{"compound": "V2NiPd", "space_group": "P4/mmm", "method": "r2SCAN meta-GGA", "nearest neighbours (V–Ni) [Å]": 2.56, "nearest neighbours (Pd–Pd) [Å]": 2.63}
{"compound": "RbLiFeBr4", "space_group": "I-4", "method": "r2SCAN+U+rVV10", "nearest neighbours (Fe–Br) [Å]": 2.48, "nearest neighbours (Li–Br) [Å]": 2.49, "nearest neighbours (Rb–Br) [Å]": 3.35}
{"compound": "Cs2Sc2HfSe6", "space_group": "C2/m", "method": "r2SCAN+rVV10", "nearest neighbours (Hf–Se) [Å]": 2.68, "nearest neighbours (Sc–Se) [Å]": 2.71, "nearest neighbours (Cs–Se) [Å]": 3.53}
{"compound": "AgMo3O6(PO4)2", "space_group": "P21/m", "method": "r2SCAN+U", "nearest neighbours (P–O) [Å]": 1.52, "nearest neighbours (Mo–O) [Å]": 1.68, "nearest neighbours (Ag–O) [Å]": 2.38}
{"compound": "Sr2Ni4Sn3Ge", "space_group": "P-4m2", "method": "r2SCAN meta-GGA", "nearest neighbours (Ni–Ge) [Å]": 2.52, "nearest neighbours (Ni–Sn) [Å]": 2.52, "nearest neighbours (Sr–Sn) [Å]": 3.37}
{"compound": "Sr2MgIr2Ga", "space_group": "Ibam", "method": "r2SCAN meta-GGA", "nearest neighbours (Ir–Ga) [Å]": 2.53, "nearest neighbours (Mg–Ir) [Å]": 2.67, "nearest neighbours (Sr–Ir) [Å]": 3.12}
{"compound": "W2RhB2", "space_group": "Immm", "method": "r2SCAN meta-GGA", "nearest neighbours (B–B) [Å]": 1.79, "nearest neighbours (Rh–B) [Å]": 2.18, "nearest neighbours (W–B) [Å]": 2.33}
{"compound": "C14H14CuN4O6", "space_group": "P-1", "method": "r2SCAN+rVV10", "nearest neighbours (C–H) [Å]": 1.08, "nearest neighbours (C–N) [Å]": 1.16, "nearest neighbours (C–O) [Å]": 1.24, "nearest neighbours (C–C) [Å]": 1.40, "nearest neighbours (Cu–O) [Å]": 1.95}
{"compound": "NaLiGe2F6", "space_group": "C2/c", "method": "r2SCAN meta-GGA", "nearest neighbours (Ge–F) [Å]": 1.83, "nearest neighbours (Li–F) [Å]": 1.83, "nearest neighbours (Na–F) [Å]": 2.21}
{"compound": "Y2Rh2Cu", "space_group": "Immm", "method": "r2SCAN meta-GGA", "nearest neighbours (Rh–Cu) [Å]": 2.56, "nearest neighbours (Y–Rh) [Å]": 2.83}
{"compound": "LaSiBO5 stillwellite", "space_group": "P3_1", "method": "r2SCAN meta-GGA", "nearest neighbours (B–O) [Å]": 1.44, "nearest neighbours (Si–O) [Å]": 1.60, "nearest neighbours (La–O) [Å]": 2.41}
{"compound": "Ni2PdSb6", "space_group": "P-31m", "method": "r2SCAN meta-GGA", "nearest neighbours (Ni–Sb) [Å]": 2.53, "nearest neighbours (Pd–Sb) [Å]": 2.71}
{"compound": "KSr2NbO5", "space_group": "Immm", "method": "r2SCAN meta-GGA", "nearest neighbours (Nb–O) [Å]": 2.00, "nearest neighbours (Sr–O) [Å]": 2.45, "nearest neighbours (K–O) [Å]": 3.04}
{"compound": "RbCuMnSe2S", "space_group": "P2_1/m", "method": "r2SCAN meta-GGA", "nearest neighbours (Cu–S) [Å]": 2.31, "nearest neighbours (Mn–S) [Å]": 2.38, "nearest neighbours (Cu–Se) [Å]": 2.42, "nearest neighbours (Mn–Se) [Å]": 2.53, "nearest neighbours (Rb–S) [Å]": 3.34}
{"compound": "MnIrCuGa", "space_group": "F-43m", "method": "r2SCAN meta-GGA", "nearest neighbours (Ir–Ga) [Å]": 2.60, "nearest neighbours (Mn–Cu) [Å]": 2.60, "nearest neighbours (Mn–Ir) [Å]": 2.60}
{"compound": "Y2NiGa3", "space_group": "Pmm2", "method": "r2SCAN meta-GGA", "nearest neighbours (Ni–Ga) [Å]": 2.42, "nearest neighbours (Ga–Ga) [Å]": 2.53, "nearest neighbours (Y–Ga) [Å]": 2.96, "nearest neighbours (Y–Ni) [Å]": 2.96}
{"compound": "Ba2MnUTe5", "space_group": "Cmc2_1", "method": "r2SCAN+rVV10", "nearest neighbours (Mn–Te) [Å]": 2.64, "nearest neighbours (U–Te) [Å]": 3.01, "nearest neighbours (Ba–Te) [Å]": 3.41}
{"compound": "BaBi2Se4", "space_group": "Cmcm", "method": "r2SCAN+rVV10", "nearest neighbours (Bi–Se) [Å]": 2.82, "nearest neighbours (Ba–Se) [Å]": 3.17}
{"compound": "Ba3TeO4Br2", "space_group": "Amm2", "method": "r2SCAN+rVV10", "nearest neighbours (Te–O) [Å]": 1.99, "nearest neighbours (Ba–O) [Å]": 2.56, "nearest neighbours (Ba–Br) [Å]": 3.42}
{"compound": "LaMg3Pt", "space_group": "P2_1/m", "method": "r2SCAN meta-GGA", "nearest neighbours (Mg–Pt) [Å]": 2.74, "nearest neighbours (La–Pt) [Å]": 2.91}
{"compound": "KPb2AcCl8", "space_group": "Pmmm", "method": "r2SCAN+rVV10", "nearest neighbours (Pb–Cl) [Å]": 2.83, "nearest neighbours (Ac–Cl) [Å]": 2.98, "nearest neighbours (K–Cl) [Å]": 3.11}
{"compound": "Cu2MgSnTe4", "space_group": "I-4", "method": "r2SCAN+rVV10", "nearest neighbours (Cu–Te) [Å]": 2.56, "nearest neighbours (Mg–Te) [Å]": 2.77, "nearest neighbours (Sn–Te) [Å]": 2.80}
{"compound": "Rb3CePa2Te6", "space_group": "C2/m", "method": "r2SCAN+rVV10", "nearest neighbours (Pa–Te) [Å]": 3.16, "nearest neighbours (Ce–Te) [Å]": 3.22, "nearest neighbours (Rb–Te) [Å]": 3.58}
{"compound": "Co2(TeO3)Cl2", "space_group": "P21/m", "method": "r2SCAN+U+rVV10", "nearest neighbours (Te–O) [Å]": 1.88, "nearest neighbours (Co–O) [Å]": 1.99, "nearest neighbours (Co–Cl) [Å]": 2.34}